r²SCAN+rVV10 run on CaY4Sb5 in Immm finished: volume of the unit cell (Z = 2) = 600.2 Å³
PET-OMAD-S (machine-learned potential) run on Mg2CdZnSeS3 in Cm, no. 8 finished: volume of the unit cell = 367.5 Å³, number of formula units Z = 2
PBEsol run on Nb6Mo2CoNi3Cu4 in Fmm2 finished: volume of the unit cell = 903.9 Å³, number of formula units Z = 4, volume per atom = 14.12 Å³
PBE run on SrLa4HgSe8 in I-4, no. 82 finished: volume of the unit cell = 767.6 Å³, number of atoms in the cell = 28
LDA run on TaNbRu6 in P4/mmm finished: volume of the unit cell (8 atoms) = 111.6 Å³
r²SCAN run on Ti3VMo2Ru2N4 in C2, no. 5 finished: volume of the unit cell = 278.4 Å³, number of formula units Z = 2
r²SCAN run on Sc3HfZrCN4 in R3m, no. 160 finished: volume of the unit cell (hexagonal axes) = 352.8 Å³, number of formula units Z = 3
HSE06 run on Cs2SrMnBr6 in P-3m1, no. 164 finished: volume of the unit cell (10 atoms) = 401.0 Å³, volume per atom = 40.10 Å³
PBE run on Ba2TiSnO6 in P4/mmm, no. 123 finished: volume of the unit cell = 137.8 Å³, number of atoms in the cell = 10
PBE run on C15 TiCo2 in Fd-3m, no. 227 finished: volume of the unit cell (Z = 8) = 293.4 Å³
optB88-vdW run on BiTaSe4 in Cm, no. 8 finished: volume of the unit cell (Z = 2) = 328.9 Å³
r²SCAN run on BaMg2Bi2 in P-3m1, no. 164 finished: volume of the unit cell = 171.6 Å³, number of atoms in the cell = 5, volume per atom = 34.31 Å³
SevenNet-l3i5 (machine-learned potential) run on PdNi in Imma, no. 74 finished: volume of the unit cell = 214.5 Å³, number of formula units Z = 8, volume per atom = 13.41 Å³
rev-vdW-DF2 run on C15 LuFe2 in Fd-3m finished: volume of the unit cell = 352.6 Å³, number of formula units Z = 8
PBEsol run on CoScTe in F-43m, no. 216 finished: volume of the unit cell = 213.0 Å³, number of formula units Z = 4
r²SCAN+rVV10 run on Bi3Se2S in P-3m1 finished: volume of the unit cell (12 atoms) = 351.1 Å³
r²SCAN run on ThCu5Sn in Pnma, no. 62 finished: volume of the unit cell = 443.8 Å³, number of formula units Z = 4
r²SCAN+rVV10 run on Rb2Tl3Br5 in C2/m finished: volume of the unit cell = 748.6 Å³, number of formula units Z = 2, volume per atom = 37.43 Å³
r²SCAN run on BaCaBi in P4/nmm, no. 129 finished: volume of the unit cell (Z = 2) = 236.3 Å³, volume per atom = 39.38 Å³
LDA run on Ta3V2BeSi3 in P6_3/mcm, no. 193 finished: volume of the unit cell (18 atoms) = 238.3 Å³
MS-B86bl run on TiGe in P-6m2, no. 187 finished: volume of the unit cell (Z = 4) = 173.4 Å³
r²SCAN+rVV10 run on Tl4V2O7·2H2O in P-1 finished: volume of the unit cell = 291.8 Å³, number of formula units Z = 1
r²SCAN run on Na5Pd2Tl5 in C2/m, no. 12 finished: volume of the unit cell = 561.1 Å³, number of formula units Z = 2
PET-OMat-S (machine-learned potential) run on Rh2PtNi in P3m1 finished: volume of the unit cell = 55.44 Å³, number of atoms in the cell = 4
PBEsol run on RbAgHfTe3 in P2_1/m, no. 11 finished: volume of the unit cell (Z = 2) = 374.4 Å³
r²SCAN+D3(BJ) run on Sb2STe2 in P2/m, no. 10 finished: volume of the unit cell (Z = 2) = 301.8 Å³, volume per atom = 30.18 Å³
HSE06 run on CaPdAuZn in R3m, no. 160 finished: volume of the unit cell (hexagonal axes) = 251.1 Å³, number of formula units Z = 3
GAM run on PdCo2Ge2 in P4/mbm, no. 127 finished: volume of the unit cell (10 atoms) = 127.1 Å³
r²SCAN run on Tl2MnF4 in I4/mmm, no. 139 finished: volume of the unit cell = 244.6 Å³, number of atoms in the cell = 14
r²SCAN run on LiTiRhPb in F-43m, no. 216 finished: volume of the unit cell = 256.8 Å³, number of atoms in the cell = 16, volume per atom = 16.05 Å³
GFN1-xTB (tight binding) run on Pb3Se2Te in C2/c finished: volume of the unit cell = 653.3 Å³, number of formula units Z = 4, volume per atom = 27.22 Å³
PBE+D3(BJ) run on Ga4P2AsSb in P-42m, no. 111 finished: volume of the unit cell = 186.9 Å³, number of formula units Z = 1, volume per atom = 23.36 Å³